First-principles data

Q: What does r2SCAN+rVV10 give for MnNiTe4 (P2/m)?
A: The Ni local moment is 0.23 μ_B and the Mn local moment is 3.64 μ_B.

Q: What does r2SCAN give for Fe4VZn (F-43m)?
A: The V local moment is -2.26 μ_B, the Fe local moment is 2.51 μ_B and the Zn local moment is -0.09 μ_B.

Q: What does r2SCAN+U give for Cl8CrLi6 (I4/mmm)?
A: The Cr local moment is 3.47 μ_B.

Q: What does r2SCAN+rVV10 give for Cs2Np2S6U (C2/m)?
A: The U local moment is 2.07 μ_B and the Np local moment is 3.56 μ_B.

Task: estimate the r2SCAN result for FeP2Ta (Pnma).
Answer: Fe local moment 2.00 μ_B

Q: What does r2SCAN+U give for CaCoFe7O24Sr7 (R3m)?
A: The Co local moment is 1.81 μ_B.

Q: What does r2SCAN+U give for CsBa2Ti2F11 (I-4m2)?
A: The Ti local moment is 0.72 μ_B.

Q: What does r2SCAN+U give for Al2AmO6Pu (I-42m)?
A: The Pu local moment is 4.48 μ_B and the Am local moment is 5.59 μ_B.

Task: estimate the r2SCAN+U result for O19Ta6U2 (Cmcm).
Answer: U local moment 1.67 μ_B

Task: estimate the r2SCAN+rVV10 result for MnNa4Sc3Te8 (R-3m).
Answer: Mn local moment 4.22 μ_B

Q: What does r2SCAN+U give for F9Li4V2 (P-3c1)?
A: The V local moment is 1.86 μ_B.

Task: estimate the r2SCAN result for PuRu2Yb (R-3m).
Answer: Yb local moment -0.38 μ_B, Pu local moment 3.95 μ_B and Ru local moment -0.56 μ_B

Task: estimate the r2SCAN+rVV10 result for Br7FTl3 (Cm).
Answer: F local moment 0.03 μ_B

Task: estimate the r2SCAN result for Ag3Cd4F12 (Im-3).
Answer: Ag local moment 0.22 μ_B

Q: What does r2SCAN+rVV10 give for RbInNpCl6 (P42nm)?
A: The Np local moment is 2.88 μ_B.

Q: What does r2SCAN give for Ti3CrNi12 (P4/mmm)?
A: The Cr local moment is 2.68 μ_B.

Task: estimate the r2SCAN result for FeCu2 (I4/mmm).
Answer: Fe local moment 2.94 μ_B and Cu local moment 0.03 μ_B